Heusler SnNi2Sc (Fm-3m) / r²SCAN / conventional cell volume: 240.3 Å³ / number of atoms in the cell: 16
TaNbO5 (Pm) / PW91 / unit cell volume: 100.2 Å³ / number of atoms in the cell: 7
In2SrC4 (P6/mmm) / r2SCAN+rVV10 / unit cell volume: 256.3 Å³ / number of formula units Z: 2 / volume per atom: 18.31 Å³
In5Ag (P4/mmm) / optB88-vdW / unit cell volume: 152.6 Å³ / number of formula units Z: 1
TaSc2LuO7 (C2221) / GGA-PBEsol / unit cell volume (Z = 4): 513.9 Å³ / volume per atom: 11.68 Å³
Al3BN3Sb (P3m1) / BLYP / unit-cell volume (8 atoms): 117.3 Å³ / volume per atom: 14.66 Å³
zinc blende BeSe (F-43m) / MS2 / unit cell volume: 136.4 Å³ / number of formula units Z: 4 / volume per atom: 17.05 Å³
GaZnMg5 (P4/mmm) / r²SCAN / unit cell volume (7 atoms): 146.9 Å³
RuLaCa2O6 (P-1) / MS-B86bl (remark: not the ground state) / volume of the unit cell (Z = 1): 142.6 Å³
Tl4Hg2Cl3F (C222) / r²SCAN / volume of the conventional unit cell: 660.5 Å³ / number of formula units Z: 2 / volume per atom: 33.03 Å³
K2Cs2SSe (R3m) / GGA-PBEsol / unit-cell volume (hexagonal axes): 731.5 Å³ / number of formula units Z: 3
Au3MoP2 (Cmc21) / r2SCAN+rVV10 / unit cell volume (Z = 4): 399.1 Å³